First-principles data

| formula | space group | case | method | result |
|---|---|---|---|---|
| B3AlP3As | Amm2 | at 4.5 GPa | r2SCAN meta-GGA | longest As bond length in the first coordination shell 2.247 Å; (V − V0)/V0 -3.282 % |
| In4AlGaP2As4 | Cm | +0.75% biaxial strain in the (001) plane | HSE06 hybrid DFT | longest As bond length in the first coordination shell 2.663 Å; perpendicular strain ε⊥ along the (001) normal -0.401 % |